First-principles data

r2SCAN meta-GGA predicts that Al7Cu2La2Y (R-3m, no. 166) has a Vzz at the La nucleus of -4.70 ×10²¹ V/m², an asymmetry parameter η of the La EFG tensor of 0.00, a size of the La NMR quadrupolar coupling CQ of 23.4 MHz, a position of the highest-frequency peak in the lanthanum NQR spectrum of 5.02 MHz, a Vzz at the Y nucleus of 2.69 ×10²¹ V/m² and an asymmetry parameter η of the Y EFG tensor of 0.00.
r2SCAN meta-GGA predicts that CoMo3Zr2 (R-3m, no. 166) has a Vzz at the Zr nucleus of -3.51 ×10²¹ V/m², an asymmetry parameter η of the Zr EFG tensor of 0.04, a size of the Zr NMR quadrupolar coupling CQ of 14.9 MHz, a position of the highest-frequency peak in the zirconium NQR spectrum of 4.48 MHz, a Vzz at the Mo nucleus of -5.23 ×10²¹ V/m² and an asymmetry parameter η of the Mo EFG tensor of 0.64.
r2SCAN+U gives As2Ni5O12 (C2, no. 5) a Vzz at the As nucleus of 3.64 ×10²¹ V/m², an asymmetry parameter η of the As EFG tensor of 0.81, a size of the As NMR quadrupolar coupling CQ of 27.4 MHz and a position of the highest-frequency peak in the arsenic NQR spectrum of 15.1 MHz.
r2SCAN meta-GGA predicts that ZrPtIn5 (P4/mmm) has a Vzz at the Zr nucleus of -2.22 ×10²¹ V/m², an asymmetry parameter η of the Zr EFG tensor of 0.00, a size of the Zr NMR quadrupolar coupling CQ of 9.46 MHz and a position of the highest-frequency peak in the zirconium NQR spectrum of 2.84 MHz.
r2SCAN meta-GGA gives BaCd2O7Ti2 (Imm2, no. 44) a Vzz at the Ba nucleus of -3.39 ×10²¹ V/m², an asymmetry parameter η of the Ba EFG tensor of 0.28, a size of the Ba NMR quadrupolar coupling CQ of 19.3 MHz, a position of the highest-frequency peak in the barium NQR spectrum of 9.80 MHz, a Vzz at the Cd nucleus of -7.95 ×10²¹ V/m² and an asymmetry parameter η of the Cd EFG tensor of 0.41.
r2SCAN meta-GGA gives Ba2RhZn6 (P-3m1) a Vzz at the Zn nucleus of -5.34 ×10²¹ V/m², an asymmetry parameter η of the Zn EFG tensor of 0.20, a size of the Zn NMR quadrupolar coupling CQ of 15.7 MHz and a position of the highest-frequency peak in the zinc NQR spectrum of 4.69 MHz.
r2SCAN+rVV10 gives Br4I2TcTl2 (C2/m, no. 12) a Vzz at the Tl nucleus of 1.02 ×10²¹ V/m², an asymmetry parameter η of the Tl EFG tensor of 0.15, a Vzz at the Tc nucleus of 3.20 ×10²¹ V/m², an asymmetry parameter η of the Tc EFG tensor of 0.02, a size of the Tc NMR quadrupolar coupling CQ of 9.99 MHz and a position of the highest-frequency peak in the technetium NQR spectrum of 1.67 MHz.
r2SCAN meta-GGA gives YZrIr (Pnma) a Vzz at the Y nucleus of -2.46 ×10²¹ V/m², an asymmetry parameter η of the Y EFG tensor of 0.27, a Vzz at the Zr nucleus of 3.83 ×10²¹ V/m², an asymmetry parameter η of the Zr EFG tensor of 0.34, a size of the Zr NMR quadrupolar coupling CQ of 16.3 MHz and a position of the highest-frequency peak in the zirconium NQR spectrum of 4.78 MHz.